Simulation summary

CoFeVO4 (Imma) by r2SCAN → unit-cell volume 292.9 Å³, number of atoms in the cell 28
tetragonal NiLa2N2 (I4/mmm, tetragonal) by r2SCAN → unit-cell volume (10 atoms) 170.3 Å³, volume per atom 17.03 Å³
orthorhombic AlInPAs (Pmn21, orthorhombic) by GFN1-xTB (tight binding) → unit-cell volume 188.3 Å³, number of formula units Z 2, volume per atom 23.54 Å³
double perovskite ReSr2LiO6 (I4/m, tetragonal) by LDA → unit-cell volume (Z = 2) 230.1 Å³, volume per atom 11.51 Å³
CeRhAs (Pnma) by revPBE+D3 → unit-cell volume (Z = 4) 223.2 Å³
Cd4Se3S (Pm-3m) by MACE-MPA-0 (machine-learned potential) → unit-cell volume 184.0 Å³, number of formula units Z 1, volume per atom 23.00 Å³
monoclinic In10Al2Fe9 (C2, monoclinic) by PET-OMat-S (machine-learned potential) → unit-cell volume (42 atoms) 725.7 Å³
cubic SnIr4Ti3HfSb3 (P-43m, cubic) by r2SCAN → unit-cell volume 237.0 Å³, number of formula units Z 1